DFT-r2SCAN gives TaMnFeGe [F-43m] a constant-volume heat capacity at 50 K of 13.6 J/(mol K), a constant-volume heat capacity at 100 K of 47.6 J/(mol K), a constant-volume heat capacity at 200 K of 80.4 J/(mol K), a constant-volume heat capacity at 298 K of 90.4 J/(mol K), a constant-volume heat capacity at 600 K of 97.2 J/(mol K) and a constant-volume heat capacity at 1000 K of 98.8 J/(mol K).

PET-OMAD-S (machine-learned potential) gives InYAuAg [F-43m] a lowest q = 0 optical phonon frequency ν_opt (minus sign if imaginary) of 78.30 1/cm, a mean linear expansion coefficient α at room temperature of 17.31 ×10⁻⁶ K⁻¹, an average Grüneisen parameter at room temperature of 2.378, a heat capacity C_p at room temperature of 101.20 J/(mol K) and a S(298.15 K) of 188.72 J/(mol K).

DFT-r2SCAN predicts that Ir3Si4 [Pnma] has an E above hull of 0.0 meV/atom, a cohesive energy of the solid of 6.43 eV/atom, a total density of states (TDOS) at E_F of 0.11 per eV per atom, a Sommerfeld constant without mass enhancement of 1.82 mJ/(mol K²), a mass per unit volume of 11.27 g/cm^3 and an energy of formation including the spin-orbit interaction of -0.686 eV/atom. Measurements on it find a density of 11.36 g/cm³ (Rh3Si4 type, powder, X-ray density).

DFT-r2SCAN gives MgTa2Ru5B2 [P4/mbm] an E above hull of 23 meV/atom, a cohesive energy of the solid of 6.60 eV/atom, a total density of states (TDOS) at E_F of 0.51 per eV per atom, a Sommerfeld constant without mass enhancement of 12.1 mJ/(mol K²), a mass per unit volume of 11.72 g/cm^3 and an energy of formation including the spin-orbit interaction of -0.455 eV/atom.

PBEsol+DMFT predicts that TaRuAl [Imma] has an electronic heat capacity coefficient of 7.743 mJ/(mol K²).

DFT-r2SCAN gives LiNO3 (lithium nitrate) [R-3c] a constant-volume heat capacity at 50 K of 10.5 J/(mol K), a constant-volume heat capacity at 100 K of 36.0 J/(mol K), a constant-volume heat capacity at 200 K of 63.5 J/(mol K), a constant-volume heat capacity at 298 K of 78.5 J/(mol K), a constant-volume heat capacity at 600 K of 103.5 J/(mol K) and a constant-volume heat capacity at 1000 K of 115.5 J/(mol K). When LiNO3 (R-3c) is measured, the heat capacity is 83.3 J/(mol K) (298 K).

DFT-r2SCAN gives D019 ZrNi3 a phonon contribution to the entropy (T = 50 K) of 6.0 J/(mol K), a phonon contribution to the entropy (T = 100 K) of 30.4 J/(mol K), a phonon contribution to the entropy (T = 200 K) of 80.4 J/(mol K), a phonon contribution to the entropy (T = 298 K) of 116.0 J/(mol K), a phonon contribution to the entropy (T = 600 K) of 183.2 J/(mol K) and a phonon contribution to the entropy (T = 1000 K) of 233.6 J/(mol K).

PET-OMAD-S (machine-learned potential) predicts that Ba2HgGe [Fm-3m] has a lowest q = 0 optical phonon frequency ν_opt (minus sign if imaginary) of 47.34 1/cm, a mean linear expansion coefficient α at room temperature of 19.95 ×10⁻⁶ K⁻¹, an average Grüneisen parameter at room temperature of 1.476, a heat capacity C_p at room temperature of 101.40 J/(mol K) and a S(298.15 K) of 222.32 J/(mol K).

PBEsol+DMFT predicts that FeCuSn [Cmcm] has an electronic heat capacity coefficient of 44.10 mJ/(mol K²).

DFT-r2SCAN gives amorphous Fe58Cr32B10 (remark: a learned potential made the glass) a phonon entropy S_ph (T = 300 K) of 3.33 k_B per atom and a zero-point vibrational energy (ZPVE) of 41.7 meV/atom.

r2SCAN, quasi-harmonic to first order, at constant pressure, with the electrons' part, if any gives Cu3Zn [Pm-3m] a r2SCAN-calculated heat capacity Cp at room temperature of 98.4 J/(mol K).

DFT-r2SCAN gives WRh6Zn5 [Cmmm] an E above hull of 0.0 meV/atom, a cohesive energy of the solid of 4.45 eV/atom, a total density of states (TDOS) at E_F of 0.36 per eV per atom, a Sommerfeld constant without mass enhancement of 10.2 mJ/(mol K²), a mass per unit volume of 11.49 g/cm^3 and an energy of formation including the spin-orbit interaction of -0.449 eV/atom.

PBEsol+DMFT predicts that VSn [P6/mmm] (-1% biaxial strain in the (10-10) plane) has an electronic heat capacity coefficient of 7.184 mJ/(mol K²).

DFT-r2SCAN gives Sr3YSn12 [P4/mmm] an E above hull of 78 meV/atom, a cohesive energy of the solid of 3.42 eV/atom, a total density of states (TDOS) at E_F of 0.40 per eV per atom, a Sommerfeld constant without mass enhancement of 15.2 mJ/(mol K²), a mass per unit volume of 6.64 g/cm^3 and an energy of formation including the spin-orbit interaction of -0.381 eV/atom.

r2SCAN, harmonic gives Ni2Sn [P63/mmc] an upper edge divided by lower edge of the lowest-frequency gap in the r2SCAN phonon spectrum (set to 1 without a gap) of 1, a zero-point energy E_ZP from r2SCAN phonons of 28.1 meV/atom and a phonon entropy at 298 K calculated with r2SCAN of 109.8 J/(mol K).

DFT-r2SCAN predicts that Ca3Zn2Si4 [C2/m] has an E above hull of 6 meV/atom, a cohesive energy of the solid of 3.61 eV/atom, a total density of states (TDOS) at E_F of 0.23 per eV per atom, a Sommerfeld constant without mass enhancement of 4.95 mJ/(mol K²) and a mass per unit volume of 3.21 g/cm^3.

DFT-r2SCAN predicts that Ca3La2Au4 [P21/c] has an E above hull of 16 meV/atom, a cohesive energy of the solid of 3.89 eV/atom, a total density of states (TDOS) at E_F of 0.71 per eV per atom, a Sommerfeld constant without mass enhancement of 15.12 mJ/(mol K²), a mass per unit volume of 8.13 g/cm^3 and an energy of formation including the spin-orbit interaction of -0.822 eV/atom.

DFT-r2SCAN gives TiCuAl [Amm2] an E above hull of 35 meV/atom, a cohesive energy of the solid of 4.42 eV/atom, a total density of states (TDOS) at E_F of 0.43 per eV per atom, a Sommerfeld constant without mass enhancement of 3.00 mJ/(mol K²) and a mass per unit volume of 5.28 g/cm^3.

PBEsol+DMFT predicts that Zr2MoAu [P4/mmm] has an electronic heat capacity coefficient of 8.044 mJ/(mol K²).

PBEsol+DMFT predicts that Ti2Ru4Ni2AlSi3 [I4mm] has an electronic heat capacity coefficient of 11.15 mJ/(mol K²).

PET-OMAD-S (machine-learned potential) gives Al5P2As2Sb [Imm2] a lowest q = 0 optical phonon frequency ν_opt (minus sign if imaginary) of 60.05 1/cm, a mean linear expansion coefficient α at room temperature of 2.603 ×10⁻⁶ K⁻¹, an average Grüneisen parameter at room temperature of 0.344, a heat capacity C_p at room temperature of 217.9 J/(mol K) and a S(298.15 K) of 274.6 J/(mol K).

PBEsol+DMFT predicts that infinite-layer SrCuO2 [P4/mmm] (+1.5% uniaxial strain along [100]) has an electronic heat capacity coefficient of 2.684 mJ/(mol K²).

DFT-r2SCAN gives Pd4Pt3Zn2 [C2/m] an E above hull of 23 meV/atom, a cohesive energy of the solid of 4.36 eV/atom, a total density of states (TDOS) at E_F of 0.86 per eV per atom, a Sommerfeld constant without mass enhancement of 18.27 mJ/(mol K²), a mass per unit volume of 14.37 g/cm^3 and an energy of formation including the spin-orbit interaction of -0.311 eV/atom.

DFT-r2SCAN predicts that Co2AuGe4 [R-3m] has an E above hull of 47 meV/atom, a cohesive energy of the solid of 4.07 eV/atom, a total density of states (TDOS) at E_F of 0.42 per eV per atom, a Sommerfeld constant without mass enhancement of 6.86 mJ/(mol K²), a mass per unit volume of 9.35 g/cm^3 and an energy of formation including the spin-orbit interaction of -0.017 eV/atom.

DFT-r2SCAN predicts that Ni5AuAl6 [Cmmm] has an E above hull of 47 meV/atom, a cohesive energy of the solid of 4.60 eV/atom, a total density of states (TDOS) at E_F of 0.34 per eV per atom, a Sommerfeld constant without mass enhancement of 9.7 mJ/(mol K²), a mass per unit volume of 7.25 g/cm^3 and an energy of formation including the spin-orbit interaction of -0.591 eV/atom.

PBEsol+DMFT predicts that CoPt2Cu2Al [Fmm2] (at 3 GPa) has an electronic heat capacity coefficient of 28.218 mJ/(mol K²).

PET-MAD, harmonic, on a structure that the potential relaxed and DFT didn't gives Sr2GeO3 [P2_1/c] an upper edge divided by lower edge of the lowest-frequency gap in the phonon spectrum computed with a machine-learning force field (1 without a gap) of 1.18, a MLIP zero-point energy E_ZPE of 48.8 meV/atom and a vibrational contribution to the entropy at T = 298 K (ML potential) of 157.8 J/(mol K).

DFT-r2SCAN predicts that YScPdPt [F-43m] has an E above hull of 60 meV/atom, a cohesive energy of the solid of 5.56 eV/atom, a total density of states (TDOS) at E_F of 0.57 per eV per atom, a Sommerfeld constant without mass enhancement of 5.40 mJ/(mol K²), a mass per unit volume of 9.25 g/cm^3 and an energy of formation including the spin-orbit interaction of -1.067 eV/atom.

DFT-r2SCAN predicts that V3B2 [P4/mbm] has a phonon contribution to the entropy (T = 50 K) of 0.5 J/(mol K), a phonon contribution to the entropy (T = 100 K) of 7.5 J/(mol K), a phonon contribution to the entropy (T = 200 K) of 36.5 J/(mol K), a phonon contribution to the entropy (T = 298 K) of 67.5 J/(mol K), a phonon contribution to the entropy (T = 600 K) of 139.5 J/(mol K) and a phonon contribution to the entropy (T = 1000 K) of 199.5 J/(mol K).

DFT-r2SCAN gives PdSn3 with 4/8 substitution of Pd atoms by Ni and 10/24 substitution of Sn atoms by Pb (remark: it fails the test of stability) a volume change on formation from the elements of -5.49 %, an enthalpy of formation of -0.162 eV/atom and a signed distance to the convex hull of competing phases (negative if stable) of 0.067 eV/atom.

DFT-r2SCAN predicts that CaAg4F7 [P-1] has an E above hull of 88 meV/atom, a cohesive energy of the solid of 3.53 eV/atom, a total density of states (TDOS) at E_F of 0.09 per eV per atom, a Sommerfeld constant without mass enhancement of 2.4 mJ/(mol K²) and a mass per unit volume of 5.41 g/cm^3.

DFT-PBEsol gives Ca6Sn2O [Fm-3m] a lowest q = 0 optical phonon frequency ν_opt (minus sign if imaginary) of 36.15 1/cm, a mean linear expansion coefficient α at room temperature of 17.21 ×10⁻⁶ K⁻¹, an average Grüneisen parameter at room temperature of 1.477, a heat capacity C_p at room temperature of 216.27 J/(mol K) and a S(298.15 K) of 315.45 J/(mol K).